First-principles data

Ba3PtZrSe3S3 (space group Cc), substitutional potassium impurity at the barium site
functional: the study of a defect (r2SCAN, along one configuration coordinate)
width of the acceptor-related luminescence band at room temperature: 0.39 eV
defect Huang-Rhys factor S: 21.6